ErCoZn in Imma
functional: DFT (r2SCAN)
remark: doubtful: it relaxed to a cell whose proportions differ from the given one's by over 8%
cell volume (Z = 4): 200.4 Å³
volume per atom: 16.70 Å³

AlAsO3 in Pnma
functional: DFT (r2SCAN)
unit cell volume: 197.2 Å³
number of atoms in the cell: 20

ordered YInSc2Al0.5Ga1.5N6 in C2
functional: DFT (PBE)
unit cell volume (48 atoms): 565.6 Å³

zinc-blende GaP in F-43m
functional: PET-OMat-S (machine-learned potential)
unit cell volume (Z = 4): 167.0 Å³

InGa2AlP4 in P-4m2
functional: PBE+D4
unit cell volume: 172.4 Å³
number of formula units Z: 1
volume per atom: 21.55 Å³

Pb4Ti3TeO13 in R3m
functional: DFT (r2SCAN)
unit cell volume (hexagonal axes, Z = 3): 834.1 Å³

NaCr3O8 in C2/m
functional: r²SCAN+U
cell volume V: 314.6 Å³
number of formula units Z: 2

ordered Ba0.5Sr1.5LaO3 in C2
functional: SevenNet-l3i5 (machine-learned potential)
volume of the unit cell: 433.4 Å³
number of atoms in the cell: 24

Fe2CoGe in P4/mmm
functional: MACE-MPA-0 (machine-learned potential)
cell volume: 47.59 Å³
number of formula units Z: 1
volume per atom: 11.90 Å³

MgWSe4 in C2/c
functional: rVV10
unit cell volume: 612.4 Å³
number of atoms in the cell: 24

MoCo2Ni in Fmmm
functional: DFT (r2SCAN)
cell volume: 181.8 Å³
number of formula units Z: 4
volume per atom: 11.36 Å³

LiLa4Cu3O4Se4 in P-42m
functional: DFT (r2SCAN)
unit-cell volume: 292.6 Å³
number of atoms in the cell: 16